## HfZrNi2Si2Ge2 [Pm], 2:2 superlattice
GGA-PBEsol results
electronic density of states near the Fermi level (within about 0.4 eV): 0.607 states/eV per atom

## In4Sb3Se [I-42m]
HSE results
electronic density of states near the Fermi level (within about 0.4 eV): 0.256 states/eV per atom

## Ru5Pt2Si2Ge2 [P3m1], at 15 GPa
MS0 results
electronic density of states near the Fermi level (within about 0.4 eV): 0.520 states/eV per atom

## Au2SnBi [P-3m1]
r²SCAN results
electronic density of states near the Fermi level (within about 0.4 eV): 0.393 states/eV per atom
energy relative to the ordered P3m1 structure: 0.490 meV atom⁻¹

## InAuAs2 [C2/m], neutral indium on the arsenic site, 36 atoms per supercell
r²SCAN results
electronic density of states near the Fermi level (within about 0.4 eV): 0.244 states/eV per atom

## TiNiAl5 [P4/mmm]
MS-PBEl results
electronic density of states near the Fermi level (within about 0.4 eV): 0.454 states/eV per atom

## pyrite-type RuO2, substitutional tungsten impurity at the ruthenium site, 1/8 substitution
HISS results
electronic density of states near the Fermi level (within about 0.4 eV): 0.296 states/eV per atom

## Hf5Ge3 [P6_3/mcm]
LDA results
electronic density of states near the Fermi level (within about 0.4 eV): 0.514 states/eV per atom

## Nb3W3Mo2 [Immm], neutral N interstitial, 32-atom cell
r2SCAN+D3(BJ)-ATM results
electronic density of states near the Fermi level (within about 0.4 eV): 0.462 states/eV per atom

## La4O [Pm-3m], substitutional fluorine impurity at the oxygen site, with 25% fluorine
r2SCAN+rVV10 results
electronic density of states near the Fermi level (within about 0.4 eV): 1.076 states/eV per atom

## MgYScAl [F-43m], substitutional calcium impurity at the yttrium site, 1/8 substitution
HSE12s results
electronic density of states near the Fermi level (within about 0.4 eV): 0.523 states/eV per atom

## Zr3Pt2AuAl3 [P31m]
GGA-PBEsol results
electronic density of states near the Fermi level (within about 0.4 eV): 0.528 states/eV per atom

## Al2BiAsTe4 [P2/m]
HISS results
electronic density of states near the Fermi level (within about 0.4 eV): 0.374 states/eV per atom

## Ta3Ir [Pm-3n]
GGA-PBEsol results
electronic density of states near the Fermi level (within about 0.4 eV): 0.570 states/eV per atom

## TaMo3Se6Te2 [P1], neutral molybdenum interstitial, 24 atoms per supercell
r2SCAN+rVV10 results
remark: doubtful: the cells may differ in a second way, such as a distortion that only some of them made, so their differences needn't come from the stated change
electronic density of states near the Fermi level (within about 0.4 eV): 0.255 states/eV per atom

## MgMnPt2 [Pmmm], +2.25% uniaxial strain along [110]
OFR2 results
electronic density of states near the Fermi level (within about 0.4 eV): 0.327 states/eV per atom
maximum site-projected spin moment: 3.981 μ_B